Simulation summary

crystal & space group & theory & result \\
\hline
cubic perovskite strontium chromite & - & r²SCAN & volume of the unit cell 55.35 Å³; number of atoms in the cell 5 \\
Na$_3$Sr$_2$YW$_4$Re$_2$O$_{24}$ & I$\bar{4}$, no. 82 & HSE06 & volume of the unit cell 1001 Å³; number of atoms in the cell 72; volume per atom 13.90 Å³ \\
Cu$_2$Au$_2$Ga & Cmc2$_1$, no. 36 & r²SCAN & volume of the unit cell 297.6 Å³; number of atoms in the cell 20 \\
ordered In$_{0.5}$Ga$_{0.5}$P$_{0.5}$As$_{0.5}$ & Pmm2, no. 25 & PET-OMAD-S (machine-learned potential) & volume of the unit cell 288.0 Å³; number of atoms in the cell 12 \\
cuprite (cuprous oxide) & - & LDA & volume of the unit cell 73.12 Å³; number of formula units Z 2; volume per atom 12.19 Å³ \\
PbSiGe$_2$ & Pmm2, no. 25 & PBE & volume of the unit cell (4 atoms) 110.1 Å³; volume per atom 27.52 Å³ \\
BaCuAs & P$\bar{6}$m2, no. 187 & MS-B86bl & volume of the unit cell (3 atoms) 75.62 Å³; volume per atom 25.21 Å³ \\
MgSc2Zn & P4mm & MACE-MPA-0 (machine-learned potential) & volume of the unit cell 84.85 Å³; number of formula units Z 1; volume per atom 21.21 Å³ \\
Hf$_8$Fe$_3$Ni & P422, no. 89 & optB88-vdW & volume of the unit cell (Z = 1) 215.6 Å³; volume per atom 17.97 Å³ \\
PbCm$_2$Si$_2$S$_8$ & Cc, no. 9 & r²SCAN & volume of the unit cell (52 atoms) 1231 Å³; volume per atom 23.67 Å³ \\
LaIr$_2$GeSi & I4mm, no. 107 & PET-OMat-S (machine-learned potential) & volume of the unit cell (Z = 2) 183.6 Å³ \\
Nb$_2$Ni$_7$ & C2/m, no. 12 & PBEsol & volume of the unit cell (Z = 2) 211.1 Å³ \\